Calculated properties

With r2SCAN meta-GGA, we obtain for double perovskite Ba₂NiWO₆ a cell volume V of 527.1 Å³, a number of atoms in the cell of 40 and a volume per atom of 13.18 Å³.
Calculations on ZrNbW₂N₄ (space group Pmm2) with GGA-PBEsol yield a cell volume V of 83.78 Å³ and a number of formula units Z of 1.